Calculated properties

formula; space group; case; theory; HSE06 hole effective mass along the lightest direction [m_0]; HSE06-calculated hole mass mh along the highest-mass direction [m_0]; assured valence-band density of states effective mass at the HSE06 level [m_0]; valence band complexity factor Nv*K* from HSE06; assured valence-band Fermi surface complexity factor Nv*K* from HSE06; minimum vertical separation between the two highest valence bands near the VBM (HSE06) [eV]
ordered W₀.₅Mo₀.₅Se₂; P-6m2; carriers: holes; HSE06; 0.59; 1.31; 0.75; 1.1; 1.1; 0.40